Calculated properties

At the HSE level, LaYSc2Sb2 (Imma) shows a conventional cell volume of 648.0 Å³ and a number of atoms in the cell of 24. According to revTPSS, fluorite-type SrCl2 has a volume of the unit cell (Z = 4) of 343.9 Å³. At the LDA level, cubic CsGeBr3 (Pm-3m, No. 221) shows a cell volume V of 157.8 Å³, a number of atoms in the cell of 5 and a volume per atom of 31.56 Å³. According to BEEF-vdW, ZrPdPtGe2 (I-4m2, No. 119) has a cell volume V (10 atoms) of 176.5 Å³ and a volume per atom of 17.65 Å³.